DFT results

Q: What does DFT-r2SCAN give for Zr3P [I-4]?
A: The mass per unit volume is 6.37 g/cm^3, the energy above the convex hull of competing phases is 27 meV atom⁻¹, the atomisation energy per atom is 6.03 eV atom⁻¹ and the total density of states (TDOS) at E$_{F}$ is 0.57 per eV per atom.

Task: estimate the DFT-r2SCAN result for Eu$_{2}$IrH$_{5}$ [#107].
Answer: electron mass m* in the basal (ab) plane 1.1 mₑ and electron effective mass along c 0.89 mₑ

Q: What does DFT-PBEsol give for RbNaLiSb [#160]?
A: The softest optical mode frequency at q = 0 (negative if unstable) is 55.61 cm⁻¹, the average lattice thermal conductivity at 300 K is 1.180 W/(m K), the phonon thermal conductivity κ$_{ph}$ in the plane normal to c at 300 K is 1.465 W/(m K), the lattice thermal conductivity parallel to c (300 K) is 0.610 W/(m K) and the mean phonon thermal conductivity κ$_{ph}$ at 300 K, excluding phonon-isotope scattering is 1.193 W/(m K).

Task: estimate the r2SCAN+rVV10 result for a (100)-oriented surface of CsOH·3H$_{2}$O [#14] (half a plane of H termination above half a plane of O, half a plane of H and 2 H, from the bulk band edges).
Answer: surface ionisation energy 6.79 eV

Q: What does DFT-r2SCAN give for a (010)-oriented surface of Pt$_{3}$Ge$_{2}$ [#63] (Pt termination above 2 Ge and, on the other side, 2 Pt termination above Ge)?
A: The mean surface energy γ is 1.33 J/m² and the mean surface stress (f$_{xx}$ + f$_{yy}$)/2 (tension positive) is 1.6 N/m.

Task: estimate the DFT-r2SCAN result for IrPdZnAl [#99].
Answer: ω$_{p}$ 5.59 eV, RMS Fermi velocity 8.98 ×10⁵ m/s, product of resistivity and mean free path 15.0 ×10⁻¹⁶ Ω m², minimum plasma frequency 4.72 eV, maximum Drude plasma frequency 5.98 eV and best-axis ρλ 13.0 ×10⁻¹⁶ Ω m²

Q: What does r2SCAN+rVV10 give for LaCuTe2 [P-421m]?
A: The effective mass of electrons is 0.44 mₑ.

Q: What does r2SCAN with spin–orbit coupling give for C$_{7}$H$_{13}$N$_{3}$O$_{3}$ [#4]?
A: The E$_{g}$ (r2SCAN+SOC) is 5.11 eV.

Task: estimate the SevenNet-l3i5 (machine-learned potential) result for BaNi$_{3}$ [#166].
Answer: softest optical mode frequency at q = 0 (negative if unstable) 57.58 cm⁻¹

Task: estimate the r2SCAN with HSE06 band edges result for the Cr$_{\mathrm{Ca}}$ defect in CaAgP [#189].
Answer: acceptor level (0/-1) above E$_{v}$ 0.12 eV and acceptor level (0/-1) below E$_{c}$ 0.04 eV

Q: What does r2SCAN+rVV10 give for F-43m CdS(110) on Pmc21 AlInN2(100) [wurtzite (11-20)]?
A: The ideal work of separation is 1.17 J/m², the closest atomic contact across the interface is 2.21 Å and the interfacial dipole is 0.272 eV.

Q: What does HSE06 with spin-orbit coupling where it matters, averaged at 300 K, over all directions give for zinc-blende AlAs [F-43m]?
A: The ⟨m$_{h}$*⟩ (HSE06) is 0.56 mₑ.

Q: What does DFT-r2SCAN give for TiNb$_{3}$V$_{8}$ [#156] (remark: metallic, and in good metals electrons carry most of the heat)?
A: The electronic thermal conductivity LσT at 300 K (Wiedemann–Franz) is 6.1 W/(m K), the bulk-to-shear modulus ratio is 6.44, the compressional wave velocity is 5.74 km/s, the speed of sound (transverse waves) is 2.06 km/s, the mean sound velocity v$_{m}$ is 2.34 km/s, the Debye temperature is 283 K and the minimum lattice thermal conductivity κ$_{min}$ is 0.90 W/(m K).

Task: estimate the DFT-PBEsol result for the (11-20) surface of MgZr2N [R3m] (9.8 Å film).
Answer: calculated band gap 0.00 eV

Q: What does r2SCAN0 give for Mg$_{16}$Si$_{7}$PoO$_{32}$ [#215]?
A: The calculated band gap is 6.25 eV.

Task: estimate the r2SCAN+rVV10 result for Fr$_{2}$ZnBr$_{4}$ [#11].
Answer: volume 38.3 Å³/atom

Q: What does r2SCAN with HSE06 band edges give for the Li$_{\mathrm{i}}$ defect in Li$_{2}$PtH$_{6}$ [#225] (in equilibrium with the phases into which the crystal would decompose)?
A: The defect formation enthalpy with the Fermi energy at midgap is -0.60 eV.

Task: estimate the r2SCAN+U result for CrTa$_{2}$O$_{5}$N [#4].
Answer: effective mass of electrons 0.87 mₑ

Task: estimate the DFT-r2SCAN result for Y3MnCo3 [C2/m].
Answer: average Bader volume per Y atom 17.1 Å3, average Bader volume per Mn atom 17.1 Å3 and average Bader volume per Co atom 23.0 Å3

Task: estimate the DFT-r2SCAN result for Ca$_{2}$Si$_{3}$O$_{8}$ [#12].
Answer: average distance from the Si site to its 6 nearest neighbors 1.808 Å

Q: What does DFT-r2SCAN give for Mg$_{3}$ZnAl [#12]?
A: The Zn 3d PDOS at E$_{F}$ (states/eV/Zn atom) is 0.006 and the Al 3p PDOS at E$_{F}$ (states/eV/Al atom) is 0.42.

Q: What does r2SCAN with HSE06 band edges give for the Cr$_{\mathrm{Zn}}$ defect in CdZn$_{4}$Se$_{5}$ [#160] (site 3a at 0 0 0.8) (remark: further charges may be stable)?
A: The unpaired electron count at charge +1 is 3, the unpaired electron count at charge 0 is 4 and the unpaired electron count at charge -1 is 5.

Task: estimate the DFT-r2SCAN result for a (101)-oriented surface of YMg$_{4}$Pd [#51].
Answer: specific surface energy 0.98 J/m²

Q: What does r2SCAN+U give for Cs$_{3}$Pu$_{4}$Br$_{12}$ [#204]?
A: The Br quadrupolar coupling magnitude is 74.5 MHz and the highest Br NQR frequency is 37.4 MHz.